Simulation summary

compound	space group	system	theory	remark	result
hexagonal pentaniobium trisilicide	-	-	WC	-	DOS within ~0.4 eV of EF 0.719 states/eV per atom
Fe6Co4PtNi	P4mm	Ir substituting for Co (site 1 of 4), 12.5% Ir	DFT-r2SCAN	-	DOS within ~0.4 eV of EF 0.608 states/eV per atom; spin polarization near EF -58.27 %; net spin magnetization integrated over the cell 53.07 μ_B; highest spin magnetic moment among all atomic sites 3.284 μ_B
LaAl3Ge2	P63/mmc	-	DFT-PBEsol	doubtful	DOS within ~0.4 eV of EF 0.463 states/eV per atom
Hf-Ti-Pt-Ni compound HfTiPt3Ni3	Fmmm, #69	under 1.5 GPa	DFT-PBEsol	-	DOS within ~0.4 eV of EF 0.505 states/eV per atom
LaIrBiO6	P-31c	-	DFT-PBEsol	-	DOS within ~0.4 eV of EF 0.436 states/eV per atom; spin polarization near EF -24.60 %; highest spin magnetic moment among all atomic sites 0.584 μ_B
Zr2ZnSi (zirconium zinc silicide)	Amm2, #38	neutral Vac_Si defect, simulation box of 28 atoms	r²SCAN+rVV10	-	DOS within ~0.4 eV of EF 0.700 states/eV per atom
La2Pt4AlGe3	P-4m2	-	DFT-r2SCAN	-	DOS within ~0.4 eV of EF 0.519 states/eV per atom
Sr-Cu compound Sr5Cu3	Fmmm, #69	Au_Cu defect (site 3 of 3), 1 in every 12 substituted	BEEF-vdW	-	DOS within ~0.4 eV of EF 0.705 states/eV per atom
tetragonal yttrium disilicide	-	Ag_Y defect, with 10% silver	HISS	-	DOS within ~0.4 eV of EF 0.337 states/eV per atom
Ti-Cu-Ni compound Ti12Cu3Ni	I4/mmm, #139	-	TASK	-	DOS within ~0.4 eV of EF 0.934 states/eV per atom
Au-Cu-Sn compound AuCu2Sn3	P63/mmc, #194	-	LAK	-	DOS within ~0.4 eV of EF 0.327 states/eV per atom
La3Te4	I-43d	I substituting for Te, 1 in 16	AM05	-	DOS within ~0.4 eV of EF 0.767 states/eV per atom
Sc4Ga3Si	Pmm2	Ge substituting for Si, 1 in 4	DFT-r2SCAN	-	DOS within ~0.4 eV of EF 0.667 states/eV per atom
Sc-Hf-Pd-Pt compound Sc2Hf2Pd9Pt3	Cm, #8	-	DFT-r2SCAN	-	DOS within ~0.4 eV of EF 0.463 states/eV per atom; ΔE vs. I4/mmm order 1.901 meV/atom
Zr-Ir-Ga compound ZrIrGa5	P4/mmm, #123	Ge_Ga defect (12-fold site), 1 in every 20 substituted	DFT-r2SCAN	-	DOS within ~0.4 eV of EF 0.361 states/eV per atom
Zr5Se6Te4	P-3m1, #164	-	EV93	-	DOS within ~0.4 eV of EF 0.258 states/eV per atom